Computed values

hafnium ditelluride (space group R-3m) was studied in r²SCAN+D4, where its unit cell volume (hexagonal axes, Z = 3) equals 291.8 Å³ and its volume per atom equals 32.42 Å³.

Sn3GeTe4 (space group Pm-3m) was studied in PET-MAD-S 1.6 (machine-learned potential), where its cell volume equals 249.5 Å³ and its number of atoms in the cell equals 8.

Zn4TeS3 (space group P-43m) was studied in PET-MAD-S 1.6 (machine-learned potential), where its volume of the unit cell equals 173.5 Å³ and its number of formula units Z equals 1.

SrCd (space group R-3m) was studied in PBEsol, where its volume of the conventional unit cell (hexagonal axes) equals 223.0 Å³ and its number of formula units Z equals 3.

Within PET-OMAD-S (machine-learned potential), PbSi6CGe6 (space group Cm) is found to have a cell volume of 565.0 Å³ and a number of atoms in the cell of 28.

Ni2CoCu (space group F-43m) was studied in AM05, where its cell volume V (16 atoms) equals 170.4 Å³.

Within PET-MAD-S 1.6 (machine-learned potential), SnAuPd2 (space group Pmmm) is found to have a unit cell volume (16 atoms) of 271.2 Å³.

alpha-quartz SiO2 (space group P3221) was studied in LDA, where its unit cell volume equals 110.2 Å³, its number of formula units Z equals 3 and its volume per atom equals 12.25 Å³.

Ru3Ta2Y (space group P4/mmm) was studied in OFR2, where its unit cell volume equals 101.9 Å³ and its number of formula units Z equals 1.

WMoN2 (space group P63/mmc) was studied in LDA, where its cell volume V equals 78.49 Å³, its number of formula units Z equals 2 and its volume per atom equals 9.811 Å³.

Within r²SCAN, Be12Mo (space group I4/mmm) is found to have a cell volume of 218.1 Å³, a number of atoms in the cell of 26 and a volume per atom of 8.390 Å³.

Within HSEsol, α-strontium aluminate is found to have a unit cell volume (28 atoms) of 375.2 Å³ and a volume per atom of 13.40 Å³.